DFT results

zinc-blende TiC (space group F-43m) / DFT (PBE) / unit cell volume (8 atoms): 105.9 Å³ / volume per atom: 13.24 Å³
GeSi₂ (space group I-4m2) / r2SCAN+rVV10 / unit cell volume: 249.4 Å³ / number of atoms in the cell: 12 / volume per atom: 20.78 Å³
SnSrSeTe (space group Pmm2) / optB88-vdW / unit cell volume: 133.7 Å³ / number of formula units Z: 1
CuScS2 (space group P3m1) / r2SCAN meta-GGA / unit cell volume (4 atoms): 72.44 Å³
antiperovskite PbCa₃O / SevenNet-l3i5 (machine-learned potential) / unit cell volume: 116.3 Å³ / number of atoms in the cell: 5
Hf4In3 (space group P6/mmm) / DFT (PBE) / unit cell volume: 153.4 Å³ / number of formula units Z: 1
CaSn₂Bi₂ intermetallic (space group P6₃/mmc) / DFT (PBEsol) / unit cell volume: 362.7 Å³ / number of atoms in the cell: 10 / volume per atom: 36.27 Å³
CaMg5Se6 (space group C2/m) / PET-OMat-S (machine-learned potential) / unit cell volume (24 atoms): 523.8 Å³
rubidium vanadium chloride (RbVCl₃) (space group P6₃/mmc) / PET-OMat-S (machine-learned potential) / unit cell volume: 277.4 Å³ / number of atoms in the cell: 10 / volume per atom: 27.74 Å³
Co₃Cr₃GeAs₂ (space group P-62m) / DFT (PBE) / unit cell volume (9 atoms): 117.0 Å³
sodium titanium tungsten oxide (Na₂TiWO₆) (space group R3) / DFT (PBE) / unit cell volume (hexagonal axes): 349.5 Å³ / number of atoms in the cell: 30
B19 AuTi martensite / DFT (PBEsol) / unit cell volume: 65.02 Å³ / number of atoms in the cell: 4
SrNiRuGe2 (space group F222) / HSEsol / unit cell volume (Z = 4): 356.0 Å³ / volume per atom: 17.80 Å³
Sm2Ti2O5S2 (space group I4/mmm) / HSEsol / unit cell volume: 326.0 Å³ / number of formula units Z: 2
Ni₂LuB₂C (space group I4/mmm) / revPBE+D3 / unit cell volume (12 atoms): 122.9 Å³ / volume per atom: 10.24 Å³
YTiNO2 (space group I212121) / r2SCAN meta-GGA / unit cell volume: 230.2 Å³ / number of formula units Z: 4